Simulation summary

HSEsol+SOC gives WRu in Pmma a cell volume (4 atoms) of 57.27 Å³.

r2SCAN predicts that Ca4 P2 Se1 in Cmcm has a volume of the unit cell (Z = 4) of 764.4 Å³.

r2SCAN gives RuIrO3 in Pm a unit-cell volume (70 atoms) of 770.7 Å³ and a volume per atom of 11.01 Å³.

r2SCAN gives BaPdAl2O5 in C2 a conventional cell volume (Z = 16) of 2088 Å³.

r2SCAN gives O4 Ru1 Ti1 in P-421m a volume of the conventional unit cell of 126.2 Å³ and a number of atoms in the cell of 12.

r2SCAN+rVV10 gives B1 S3 Se1 V1 in C2/m a unit cell volume of 423.4 Å³, a number of formula units Z of 4 and a volume per atom of 17.64 Å³.

PBE gives Al9 Ba4 Sr1 in R3m a unit cell volume (hexagonal axes) of 1155 Å³, a number of atoms in the cell of 42 and a volume per atom of 27.50 Å³.

HSEsol predicts that Ag16 Al8 B1 Ga7 Se32 in I-4 has a cell volume V of 3034 Å³ and a number of atoms in the cell of 128.

SevenNet-0+D3(BJ) (machine-learned potential) predicts that ordered Mg0.5Cd0.5Te in Pmc21 has a unit cell volume of 270.9 Å³, a number of atoms in the cell of 8 and a volume per atom of 33.87 Å³.

PET-MAD-S 1.6 (machine-learned potential) gives InAlPAs in Pmm2 a volume of the unit cell (4 atoms) of 96.87 Å³.

r2SCAN predicts that Ag1 Rh2 Zr2 in P4/mbm has a cell volume V (Z = 2) of 181.5 Å³.

optB88-vdW predicts that rock-salt CsH in Fm-3m has a unit cell volume of 254.1 Å³ and a number of atoms in the cell of 8.